First-principles data

| Formula | Space group | measured | Method | Result |
|---|---|---|---|---|
| LiCu(SO₄)(OH) | No. 11 | - | r2SCAN+U | energy above hull (E_hull) 9 meV per atom; density 3.05 g/cm³ |
| K3Ag3Ta2S8 | C2/c | - | r2SCAN+rVV10 | energy above hull (E_hull) 0.0 meV per atom; crystal binding energy relative to isolated atoms 4.38 eV per atom; density 4.08 g/cm³; formation energy with SOC -1.026 eV per atom |
| Pa₂OBr₈ | No. 71 | - | r2SCAN+rVV10 | energy above hull (E_hull) 78 meV per atom; crystal binding energy relative to isolated atoms 4.39 eV per atom; density 4.55 g/cm³; formation energy with SOC -1.821 eV per atom |
| C8H17NSSi | P-1 | - | r2SCAN+rVV10 | energy above hull (E_hull) 181 meV per atom; crystal binding energy relative to isolated atoms 4.20 eV per atom; density 1.16 g/cm³ |
| Sr4N2Te | Cmcm | - | r2SCAN+rVV10 | energy above hull (E_hull) 82 meV per atom; crystal binding energy relative to isolated atoms 3.90 eV per atom; density 4.72 g/cm³; formation energy with SOC -1.060 eV per atom |
| Rb₄MnF₆ | No. 167 | - | r2SCAN+U | energy above hull (E_hull) 16 meV per atom; density 3.97 g/cm³ |
| Cs2LiAlBi2 | Ibam | - | r2SCAN+rVV10 | energy above hull (E_hull) 0.0 meV per atom; crystal binding energy relative to isolated atoms 2.55 eV per atom; density 5.51 g/cm³; formation energy with SOC -0.533 eV per atom |
| KCrVBr₆ | No. 163 | - | r2SCAN+U+rVV10 | energy above hull (E_hull) 28 meV per atom; density 3.78 g/cm³ |
| Rb₃NpF₆ | No. 14 | - | r2SCAN | energy above hull (E_hull) 47 meV per atom; crystal binding energy relative to isolated atoms 4.57 eV per atom; density 4.57 g/cm³; formation energy with SOC -3.358 eV per atom |
| perovskite SrNbO₂N | - | - | r2SCAN | energy above hull (E_hull) 59 meV per atom; crystal binding energy relative to isolated atoms 6.23 eV per atom; density 5.79 g/cm³ |
| K₃AuTe | No. 63 | - | r2SCAN+rVV10 | energy above hull (E_hull) 54 meV per atom; crystal binding energy relative to isolated atoms 2.59 eV per atom; density 3.79 g/cm³; formation energy with SOC -0.749 eV per atom |
| Sr₂YWO₆ | No. 12 | - | r2SCAN+U | energy above hull (E_hull) 17 meV per atom; density 6.44 g/cm³ |
| Gd₂US₅ | No. 62 | - | r2SCAN | energy above hull (E_hull) 0.0 meV per atom; crystal binding energy relative to isolated atoms 5.69 eV per atom; density 6.74 g/cm³; formation energy with SOC -2.160 eV per atom |
| C₁₀H₁₈CdN₄O₈ | No. 12 | - | r2SCAN+rVV10 | energy above hull (E_hull) 132 meV per atom; crystal binding energy relative to isolated atoms 4.53 eV per atom; density 2.00 g/cm³ |
| alpha-NaNH₂ | - | density = 1.39 g/cm³ (orthorhombic) | r2SCAN | energy above hull (E_hull) 0.0 meV per atom; crystal binding energy relative to isolated atoms 3.05 eV per atom; density 1.44 g/cm³ |
| La₂YCuS₅ | No. 62 | - | r2SCAN | energy above hull (E_hull) 0.0 meV per atom; crystal binding energy relative to isolated atoms 5.55 eV per atom; density 4.89 g/cm³ |
| Tl₂SrCrCl₆ | No. 2 | - | r2SCAN+U+rVV10 | energy above hull (E_hull) 52 meV per atom; density 4.50 g/cm³; formation energy with SOC -1.655 eV per atom |
| Cs₂LiVS₄ | No. 70 | - | r2SCAN+rVV10 | energy above hull (E_hull) 19 meV per atom; crystal binding energy relative to isolated atoms 3.95 eV per atom; density 3.18 g/cm³ |
| CsCuICl₆ | No. 1 | - | r2SCAN+rVV10 | energy above hull (E_hull) 72 meV per atom; crystal binding energy relative to isolated atoms 2.51 eV per atom; density 3.28 g/cm³; formation energy with SOC -0.932 eV per atom |
| RbKLi₂Te₂ | No. 99 | - | r2SCAN+rVV10 | energy above hull (E_hull) 4 meV per atom; crystal binding energy relative to isolated atoms 2.92 eV per atom; density 3.55 g/cm³; formation energy with SOC -1.246 eV per atom |
| NaLi₂CeSb₂ | No. 164 | - | r2SCAN | energy above hull (E_hull) 0.0 meV per atom; crystal binding energy relative to isolated atoms 3.18 eV per atom; density 4.79 g/cm³; formation energy with SOC -0.968 eV per atom |
| Ba₃Y₂WO₉ | No. 71 | - | r2SCAN | energy above hull (E_hull) 13 meV per atom; crystal binding energy relative to isolated atoms 6.45 eV per atom; density 6.54 g/cm³; formation energy with SOC -3.249 eV per atom |
| FeReBr₇ | No. 7 | - | r2SCAN+U+rVV10 | energy above hull (E_hull) 58 meV per atom; density 4.95 g/cm³; formation energy with SOC -0.450 eV per atom |
| La₈Mg₃ | No. 12 | - | r2SCAN | energy above hull (E_hull) 21 meV per atom; crystal binding energy relative to isolated atoms 3.38 eV per atom; density 5.17 g/cm³ |